DFT results

Task: estimate the PET-OMat-S (machine-learned potential) result for Hf2TiSiC4 (P3m1) (40% unlike-species pairs, P3m1 ordering).
Answer: relative energy taking the P3m1 atomic ordering with 20% unlike-species pairs as zero -45.52 meV atom⁻¹